[r²SCAN] RuCuGa2 (P4/mmm): wavelength of the reflectance dip = 460 nm, reflectance at the local minimum of the reflection spectrum = 43 %
[r²SCAN] CaTaIr (P4/nmm): wavelength of the reflectance dip = 410 nm, reflectance at the local minimum of the reflection spectrum = 31 %